First-principles data

r²SCAN+rVV10 predicts that BaGdTe2I [Pnma] has a unit cell volume of 778.6 Å³ and a number of atoms in the cell of 20. PBEsol predicts that GeSb₂SeTe₃ [Imm2, orthorhombic] has a volume of the conventional unit cell of 420.9 Å³ and a number of atoms in the cell of 14. r2SCAN predicts that InRuMg [Amm2, orthorhombic] has a cell volume (12 atoms) of 204.2 Å³ and a volume per atom of 17.02 Å³. r2SCAN predicts that Pb₂Na₄Si₃O₁₂ [R3̄c, rhombohedral] has a unit cell volume (hexagonal axes, Z = 6) of 1644 Å³. r²SCAN+rVV10 predicts that ZnAg₂GeTe₂Se₂ [P1, triclinic] has a unit cell volume (Z = 1) of 216.9 Å³ and a volume per atom of 27.11 Å³. PBEsol predicts that Re₂YSiB [Cmcm, orthorhombic] has a conventional cell volume (Z = 4) of 316.4 Å³. PBEsol predicts that AlGa₂P₃ [P6₃mc, hexagonal] has a unit cell volume (Z = 2) of 242.6 Å³ and a volume per atom of 20.21 Å³. r²SCAN+rVV10 predicts that Cu2CdGeTe2S2 [C2] has a volume of the conventional unit cell (Z = 2) of 376.8 Å³ and a volume per atom of 23.55 Å³. SevenNet-0 (machine-learned potential) predicts that NaLaHfSnO6 [F-43m] has a cell volume V of 546.6 Å³ and a number of formula units Z of 4. PBEsol gives GeScBiTe₄ [Cmme, orthorhombic] a conventional cell volume (28 atoms) of 856.0 Å³. HSE06 gives Tc₃HfCu₃CaO₁₂ [R3̄, rhombohedral] a cell volume (hexagonal axes, Z = 3) of 646.2 Å³ and a volume per atom of 10.77 Å³. PET-OMat-S (machine-learned potential) gives PbCdPt [Imma, orthorhombic] a unit cell volume (12 atoms) of 271.0 Å³. r2SCAN gives WPd12 [Im-3] a volume of the unit cell (Z = 2) of 403.0 Å³. PET-OMat-S (machine-learned potential) predicts that TiZrSi₂ [Pmc2₁, orthorhombic] has a conventional cell volume of 131.6 Å³ and a number of formula units Z of 2. r2SCAN gives VSc₄C₄Br [R3̄m, rhombohedral] a volume of the conventional unit cell (hexagonal axes) of 403.2 Å³ and a number of atoms in the cell of 30. r²SCAN+rVV10 gives In₃CuP₂Te₂ [P4̄m2, tetragonal] a cell volume V of 220.5 Å³ and a number of formula units Z of 1. optB88-vdW predicts that NiPtGe [Pmn2₁, orthorhombic] has a volume of the unit cell of 176.4 Å³ and a number of atoms in the cell of 12. PBEsol gives AlGa₂YN₄ [Pm, monoclinic] a cell volume V of 102.0 Å³ and a number of atoms in the cell of 8. MS-B86bl predicts that W₅Nb₄ [P3̄m1, trigonal] has a unit cell volume (Z = 1) of 149.0 Å³. PBE gives RbCs4F3Br2 [P4/mmm] a cell volume of 308.8 Å³, a number of atoms in the cell of 10 and a volume per atom of 30.88 Å³. HSE06 predicts that BiTaTi [P4/nmm, tetragonal] has a volume of the conventional unit cell of 116.4 Å³ and a number of atoms in the cell of 6. SevenNet-l3i5 (machine-learned potential) predicts that ZrHfN [Pmn2₁, orthorhombic] has a cell volume of 95.87 Å³ and a number of atoms in the cell of 6. PBE+U predicts that CoPb₂F₆ [Cmce, orthorhombic] has a unit cell volume (Z = 4) of 591.8 Å³. PBEsol gives Rb₂SBr₄ [I4/mmm, tetragonal] a unit-cell volume of 509.8 Å³ and a number of atoms in the cell of 14.